## MgV4GaC2 in P-6m2, #187
r2SCAN meta-GGA results
elastic constant (C11): 313 GPa
elastic constant (C12): 64.9 GPa
elastic constant (C13): 80.2 GPa
elastic constant (C33): 267 GPa
elastic constant (C44): 96.9 GPa

## Co3CrO8 in Cc, #9
r2SCAN+U results
mean Bader charge (Co): 1.68 e
mean Bader charge (Cr): 2.09 e
mean Bader charge (O): -0.89 e